| compound | symmetry | system | functional | remark | result | measured |
|---|---|---|---|---|---|---|
| CdSb2 | I4122 | - | r2SCAN + spin-orbit coupling | The undoped crystal's own electrons and holes change the coefficient by 10 μV/K or more up to 10¹⁸ per cm³ at 300 K, up to 10¹⁹ at 600 K and up to 10²⁰ at 900 K, and the second set's often at heavier doping and lower temperature too. Those values, of which some even have their sign reversed, hang on the gap, and on giving electrons and holes the same relaxation time. r2SCAN usually makes a gap too narrow. HSE06 gives these bands a gap of 0.34 eV | intrinsic carrier concentration n_i at T = 300 K 2.3e+17 cm⁻³; intrinsic carrier concentration n_i at T = 600 K 3.7e+18 cm⁻³; intrinsic carrier concentration n_i at T = 900 K 1.4e+19 cm⁻³ | - |
| C12H10Li2N4O10 | P21/m, #11 | - | r2SCAN+rVV10 | - | hole effective mass along the b axis 4.8 mₑ; effective hole mass along a direction tilted 14° from the c axis 5.3 mₑ | - |
| ordered Mg0.75Zn0.25S0.25Te0.75 | R3m, #160 | - | PET-OMAD-S (machine-learned potential) | - | K_0 42 GPa | - |
| Ag2TcO2F4 | C2/m, #12 | - | HSE06 | - | calculated minimum direct band gap 2.12 eV | - |
| SrPt2Al2 | P4/nmm | - | r²SCAN | - | zz component of the Sr electric-field-gradient tensor in its principal axis system 1.68 ×10²¹ V/m²; EFG asymmetry parameter η at the Sr site 0.00; magnitude of e²qQ/h at the Sr site 12.4 MHz; highest Sr NQR frequency 2.07 MHz | - |
| hexagonal tripotassium antimonide | - | - | HSE06 | - | calculated band gap E_g 0.92 eV | band gap = 1.1 eV (hexagonal, n-type photocathode) |
| RbAgRuBr6 | C2 | - | r2SCAN+rVV10 | - | mean local plus induced spin moment per Ru atom 2 Bohr magnetons | - |
| Ta2MoFe6 | P63mc, #186 | - | r²SCAN | - | net magnetic moment μ 1.58 Bohr magnetons per atom | - |
| RuSbAs | P21/c, #14 | - | r²SCAN | - | average Bader volume per Ru atom 17.0 Å³; average Bader volume per Sb atom 21.3 Å³; average Bader volume per As atom 19.0 Å³ | - |
| LiV2F6 | P42/mnm | - | r2SCAN+U | - | imaginary part of the interband dielectric function at 0.5 eV 1.3; imaginary part of the interband dielectric function at 0.75 eV 0.11; imaginary part of the interband dielectric function at 1 eV 1.8; imaginary part of the interband dielectric function at 1.25 eV 0.70; imaginary part of the interband dielectric function at 1.5 eV 0.04; imaginary part of the interband dielectric function at 2 eV 0.00 | - |
| CaSe(100)/SrS2(112), lattice match 2 | - | - | r2SCAN+rVV10 with HSE06 band edges | - | valence band step from the substrate to the film -0.606 eV; conduction band step from the substrate to the film -0.135 eV | - |
| PdP2O6 | Pmna | electrons | r2SCAN + spin-orbit coupling | The electrons are so heavy that they may hop rather than move in bands, which the calculation assumes | maximum power factor divided by relaxation time at 300 K 9.6 ×10¹⁰ W/(m K² s); maximum power factor divided by relaxation time at 600 K 10 ×10¹⁰ W/(m K² s); maximum power factor divided by relaxation time at 900 K 8.8 ×10¹⁰ W/(m K² s) | - |
| double perovskite Ba2ZnMoO6 | - | - | WC | - | calculated band gap E_g 2.23 eV | - |
| MoNi4 on ZnO(0001) | - | - | r2SCAN with HSE06 band edges | this method failed its lab check | Schottky barrier height for electrons 0.45 eV; Schottky barrier height for holes 2.05 eV | - |
| Se0.73As0.27 glass | - | - | r2SCAN+rVV10 | a learned potential made the glass; its conductivities tend to be high | minimum thermal conductivity κ_min at 300 K from the Cahill model 0.24 W m⁻¹ K⁻¹; high-temperature amorphous limit of thermal conductivity (Cahill–Pohl) 0.25 W m⁻¹ K⁻¹; v_L 2.08 km/s; transverse sound velocity 1.09 km/s | - |
| Y4Au2Zn | R-3m, #166 | - | r²SCAN | - | reflection dip wavelength λ_dip 440 nm; dip reflectivity R_dip 31 % | - |